When CsTeO2F (space group Cm) is calculated with r2SCAN+rVV10, the volume of the unit cell is 204.1 Å³, the number of formula units Z is 2 and the volume per atom is 20.41 Å³.
We ran r2SCAN+rVV10 on C15H12BrClN2O3 (space group Cc) and found that its volume of the unit cell is 1423 Å³ and its number of formula units Z is 4.
When KSeO4 (space group P-1) is calculated with PBEsol, the volume of the unit cell (12 atoms) is 211.1 Å³.
We ran r2SCAN on RaPd2As2 (space group I4/mmm) and found that its volume of the unit cell (Z = 2) is 236.4 Å³ and its volume per atom is 23.64 Å³.
We ran PBEsol on Sc3Ir2Cu (space group Cmmm) and found that its volume of the unit cell is 195.9 Å³ and its number of formula units Z is 2.
When Ag12In3Sn (space group P4/mmm) is calculated with PET-OMat-S (machine-learned potential), the volume of the unit cell (16 atoms) is 305.8 Å³.
We ran HSE06 on α-calcium metal and found that its volume of the unit cell is 175.1 Å³, its number of atoms in the cell is 4 and its volume per atom is 43.78 Å³.
We ran PET-OMAD-S (machine-learned potential) on In3GaAlN5 (space group R3m) and found that its volume of the unit cell (hexagonal axes, 30 atoms) is 409.4 Å³.